DFT results

Co8Al (I4/mmm) was studied in r2SCAN, where its net magnetic moment equals 1.53 μB/atom.